[r2SCAN] 10H-carborundum in P3m1, trigonal (remark: signs depend on the cell's orientation): ionic part of the EO coefficient r51 = -0.25 pm/V, ionic part of the EO coefficient r13 = -0.27 pm/V, ionic part of the EO coefficient r22 = 0.00 pm/V